crystalline Zr$_3$Lu gate electrode on Al$_2$O$_3$, interfacial oxygen 2 nm⁻²
functional: r²SCAN
remark: a learned potential made the glass; this method failed its lab check
effective work function: 3.396 eV

Ru3Bi on amorphous HfO2
functional: r²SCAN
remark: a learned potential made the glass; this method failed a lab check: effective work function on HfO₂
effective work function: 4.293 eV

Mo$_3$Ga gate electrode on HfO$_2$
functional: r²SCAN
remark: a learned potential made the glass; this method failed a lab check: effective work function on HfO₂
effective work function: 3.993 eV

crystalline ZrN on amorphous HfO2 with 4.5 O/nm² between them
functional: r²SCAN
remark: a learned potential made the glass; this method failed its lab check
effective work function: 4.157 eV

largely disordered BaZr gate electrode on ZrO$_2$, interfacial oxygen 7 nm⁻²
functional: r²SCAN
remark: a learned potential made the glass; this method failed its lab check
effective work function: 3.560 eV